First-principles data

r²SCAN+rVV10 predicts that SrNiF6 in R-3m, No. 166 has a M_tot per f.u. of 0.00 μ_B.
r²SCANh gives MgCN2 in R-3m, No. 166 a total spin moment of 0.00 μB per formula unit.
r²SCAN+U predicts that CaMnF6 in C2/m, No. 12 has a M_tot per f.u. of 0.00 μ_B.
r²SCAN+rVV10 predicts that AsO2 in Pna21, No. 33 has a M_tot per f.u. of 0.00 μ_B.
r²SCAN predicts that Sr5Cr5O14 in R-3m has a total magnetic moment per formula unit of 0.00 μB.
optB88-vdW predicts that spinel ZnCr2S4 in Fd-3m, No. 227 (remark: in its own antiferromagnetic order) has a net moment per formula unit of 0.00 μB.
r²SCAN+rVV10 gives CaNiBN in P4/nmm, No. 129 a magnetic moment of 0.00 μB per formula unit.
r²SCAN gives Lu5W2N5 in I4/mmm, No. 139 a magnetic moment of 0.00 μB per formula unit.
r²SCAN predicts that Fe13CoIr2 in P4/mmm, No. 123 (remark: another spin order may be lower) has a net magnetic moment of 39.02 μB/formula unit.
r²SCANh predicts that Be8Ge7CAs4P12 in P1 has a M_tot per f.u. of 0.00 μ_B.
r²SCAN+rVV10 gives Bi2Mg15Te12 in R-3 a net moment per formula unit of 0.00 μB.
vdW-DF-cx gives KBaAgVSe4 in I-4, No. 82 (remark: another spin order may be lower) a magnetic moment per formula unit of 1.00 μB.
r²SCAN predicts that Co4Ni4Zn in I4/mmm, No. 139 has a magnetic moment per formula unit of 9.80 μB.
r²SCAN+U gives Sr4GaTi2RuO12 in C2/m, No. 12 a total spin moment of 0.00 μB per formula unit.
r²SCAN+rVV10 predicts that NaAuSe in Cmme, No. 67 has a net magnetic moment of 0.00 μB per formula unit.
r²SCAN+U gives CuAuCrO5 in Pna21, No. 33 (remark: the magnetic order is undecided) a total magnetic moment of 0.50 μB per formula unit.
r²SCAN+rVV10 gives PHF4 in P21/c, No. 14 a total magnetic moment per formula unit of 0.00 μB.
HSE06 predicts that GaHfNbO6 in Pna21, No. 33 has a total magnetic moment of 0.00 μB per formula unit.
r²SCAN+rVV10 gives Ag2Zn(CO3)2 in R-3, No. 148 a total magnetic moment of 0.00 μB/formula unit.
rVV10 gives TiAlBr6 in R-3 (remark: another spin order may be lower) a M_tot per f.u. of 1.00 μ_B.
r²SCAN predicts that Zr4C3 in C2/m, No. 12 has a magnetic moment of 0.00 μB/formula unit.
r²SCAN+rVV10 gives Mg2GeSiAs4 in I-4, No. 82 a total spin moment of 0.00 μB/formula unit.
r²SCAN gives CaZnGa in P63/mmc, No. 194 a magnetic moment per formula unit of 0.00 μB.
r²SCAN+rVV10 gives Te2O4I in P-1, No. 2 a magnetic moment of 0.00 μB/formula unit.